{"compound": "Ba2In2Bi5", "space_group": "P4/mmm", "method": "r2SCAN+rVV10", "remark": "metallic, and in good metals electrons carry most of the heat", "Pugh's ratio B/G": 4.58, "longitudinal wave velocity [km/s]": 2.53, "transverse sound velocity [km/s]": 1.04, "Debye-averaged speed of sound [km/s]": 1.18, "θ_Debye [K]": 109, "minimum lattice thermal conductivity κ_min [W/(m·K)]": 0.25}
{"compound": "Ta3NbS8", "space_group": "R-3m", "method": "r2SCAN+rVV10", "remark": "metallic, and in good metals electrons carry most of the heat", "Pugh's ratio B/G": 1.78, "longitudinal wave velocity [km/s]": 3.65, "transverse sound velocity [km/s]": 2.07, "Debye-averaged speed of sound [km/s]": 2.30, "θ_Debye [K]": 252, "minimum lattice thermal conductivity κ_min [W/(m·K)]": 0.59}
{"compound": "double perovskite Sr2CoNbO6", "space_group": "#225", "system": "n-type carriers", "method": "r2SCAN+U with spin–orbit coupling", "S (300 K, doping 1e+18 cm⁻³) [μV K⁻¹]": -660, "S (300 K, doping 1e+19 cm⁻³) [μV K⁻¹]": -462, "S (300 K, doping 1e+20 cm⁻³) [μV K⁻¹]": -264, "S (300 K, doping 1e+21 cm⁻³) [μV K⁻¹]": -77}
{"compound": "ScPt2Sn intermetallic", "space_group": "#194", "method": "PBEsol", "formation energy from the elements [eV per atom]": -0.96}
{"compound": "K2Zn(NH2)4", "space_group": "#14", "method": "r2SCAN", "effective mass of holes at 5° to the ab-plane normal [mₑ]": 6.4, "hole eff. mass (b direction) [mₑ]": 29, "hole effective mass at 5 degrees from the crystallographic a direction [mₑ]": 30}
{"compound": "Ba5P5Br3", "space_group": "C2/m", "method": "r2SCAN+rVV10", "average volume per atom [Å³/atom]": 32.6}
{"compound": "LiCd3Ta2Pd18", "space_group": "I4mm", "method": "HSE12s", "N(E) within ~0.4 eV of EF [states/eV per atom]": 0.420}
{"compound": "tetragonal Sn (100) on cubic CdTe (110)", "method": "r2SCAN+rVV10 with HSE06 band edges", "remark": "this method failed a lab check: a barrier's change between two metals on one substrate", "electron barrier height [eV]": 0.39, "hole barrier height [eV]": 0.90, "expt.": "the interface of Sn with CdTe: conduction band offset = 0.26 eV (in size, (111) face, alpha-Sn on CdTe(111), photoemission), valence band offset = 1.1 eV (in size, Sn is alpha-Sn)"}
{"compound": "Al4NAs3", "space_group": "#38", "system": "at 6 GPa", "method": "PET-MAD-S 1.6 (machine-learned potential)", "average volume per atom [Å³/atom]": 18.0}
{"compound": "strontium palladium germanide SrPd2Ge2", "space_group": "#139", "method": "r2SCAN", "room-temperature resistivity [μΩ-cm]": 31.3}
{"compound": "strontium iridium indium antimonide Sr2Ir4InSb3", "space_group": "#115", "system": "V_Sb^{0} (5-fold site), 40-atom host supercell, chemical potentials taken from the elemental phases", "method": "PBEsol", "formation enthalpy [eV]": 3.54}
{"compound": "Pd5Pt5In2", "space_group": "C2/m", "method": "r2SCAN", "average Bader volume of Pd [Å^3]": 15.1, "average Bader volume of Pt [Å^3]": 17.2, "average Bader volume of In [Å^3]": 13.5}
{"compound": "ordered In0.25Al0.75As", "space_group": "#215", "system": "V_Al", "method": "HSE06", "triple acceptor level (2-/3-) above Ev [eV]": 1.30, "triple acceptor level (2-/3-) below Ec [eV]": 0.88}
{"compound": "hafnium zinc oxide Hf3ZnO", "space_group": "#63", "method": "r2SCAN, harmonic", "ω_max (r2SCAN) [cm⁻¹]": 433, "DFT (r2SCAN) frequency of the lowest-lying period-doubling lattice mode (imaginary taken as negative) [cm⁻¹]": 44, "upper bound of the lowest-frequency phonon gap divided by its lower bound (r²SCAN calculation, 1 without a gap)": 1.039}
{"compound": "Zn2SnPbPBi2Sb", "space_group": "#1", "system": "1/1 superlattice", "method": "PET-OMat-S (machine-learned potential)", "Debye temperature from elastic wave velocities [K]": 167.4}
{"compound": "scandium zirconium oxide Sc2Zr5O13", "space_group": "#146", "method": "r2SCAN", "hydrostatic pressure coefficient of the energy gap [meV/GPa]": 13.8, "calculated derivative of the band gap with respect to ln V [eV]": -2.91, "calculated logarithmic volume derivative of the minimum direct bandgap [eV]": -3.41, "bulk modulus of elasticity [GPa]": 211}